crystal; method; remark; result
hexagonal Mg(0001)/L10 MnPt(110) junction, fit 2; r2SCAN+rVV10; -; "work of separation 2.98 J/m²; shortest distance across 2.63 Å; contact potential -0.726 eV"
orthorhombic Sb2S3(100)/Ruddlesden-Popper Ca3Ti2O7(100) junction; r2SCAN+rVV10; -; "work of separation 0.45 J/m²; shortest distance across 2.06 Å; interface dipole 1.71 eV"
rock-salt HoN(100)/cubic Ge(111) junction; r2SCAN+rVV10; -; "work of separation 1.31 J/m²; shortest distance across 1.97 Å; interface dipole -1.41 eV"
orthorhombic RuB2(100)/cubic CsBr(110) junction; r2SCAN+rVV10; this method failed a lab check: work of separation; work of separation 0.45 J/m²